MnFeAgAl3 (I4/mmm) by PBEsol+SOC (remark: another spin order may be lower) → magnetic moment per formula unit 2.28 μB
Mn2CoIrNi5 (Cm, no. 8) by LAK (remark: another spin order may be lower) → magnetic moment per formula unit 13.91 μB
Sc2TiPt3 (P4/mmm, no. 123) by revTPSS → magnetic moment per formula unit 0.00 μB
BaCd18Zn17Se36 (Fmm2, no. 42) by HSEsol → magnetic moment per formula unit 0.00 μB
Ca2CoAu3 (C2/m, no. 12) by r2SCAN → magnetic moment per formula unit 0.00 μB
PdRuSi (P-62m, no. 189) by LAK (remark: another spin order may be lower) → magnetic moment per formula unit 0.80 μB
Pu2Ir3Ge (R-3m, no. 166) by r2SCAN (remark: the magnetic order is undecided) → magnetic moment per formula unit 9.87 μB
Na2LiBe2F7 (P-42_1m, no. 113) by HSE06 → magnetic moment per formula unit 0.00 μB